DFT results

Mg3Zr12Zn in P4/mmm by r2SCAN → unit cell volume 351.5 Å³, number of formula units Z 1
Cu2AlGaO4 in P-3m1 by SevenNet-0+D3(BJ) (machine-learned potential) → volume of the conventional unit cell 84.23 Å³, number of atoms in the cell 8
SrSn3Se4 in R-3m by r2SCAN+rVV10 → volume of the unit cell (hexagonal axes) 674.2 Å³, number of atoms in the cell 24
LaAgNiZn in R3m by WC → unit cell volume (hexagonal axes) 236.7 Å³, number of formula units Z 3, volume per atom 19.72 Å³
ZrNb2MoS8 in P3m1 by optPBE-vdW (remark: doubtful) → unit-cell volume 248.2 Å³, number of formula units Z 1
TaCu2Al3 in P4/mmm by PBEsol → unit cell volume 84.02 Å³, number of formula units Z 1
RbRh2VTe6 in P-31m by r2SCAN+rVV10 → cell volume (Z = 1) 328.5 Å³, volume per atom 32.85 Å³
K3Na5S4 in P-43m by PET-OMAD-S (machine-learned potential) → cell volume 322.8 Å³, number of formula units Z 1
InGaAl2N4 in P-42m by PET-OMat-S (machine-learned potential) → volume of the conventional unit cell 97.14 Å³, number of atoms in the cell 8
AgAlSiTe3Se in P1 by r2SCAN → volume of the unit cell 207.3 Å³, number of atoms in the cell 7
LiZnNO4 in I-4 by PBEsol → cell volume V (Z = 2) 145.1 Å³
HfAu2 in I4/mmm by LAK → cell volume (6 atoms) 114.8 Å³
Li12Ge2S5 in R-3m by r2SCANh → cell volume (hexagonal axes, 57 atoms) 909.1 Å³
wollastonite (calcium metasilicate) in P-1 by HSE06 → volume of the unit cell 399.9 Å³, number of atoms in the cell 30
CsKAgInCl6 in I-4m2 by PET-OMat-S (machine-learned potential) → conventional cell volume 591.9 Å³, number of atoms in the cell 20
ScPS4 (scandium thiophosphate) in C2/m by r2SCAN+rVV10 → conventional cell volume 542.6 Å³, number of formula units Z 4